## Fe2Co3Pd3 (space group P-4m2)
PET-OMat-S (machine-learned potential) results
cell volume: 103.6 Å³
number of formula units Z: 1

## cubic Bi₃Ga₄Sb (space group #215)
hybrid DFT (HSE06) results
cell volume (Z = 1): 249.9 Å³

## NaBH4 (space group P42/nmc)
DFT-PBEsol results
cell volume: 106.2 Å³
number of formula units Z: 2

## cubic Cu₂CdMg (space group #225)
HISS+SOC results
cell volume: 252.4 Å³
number of formula units Z: 4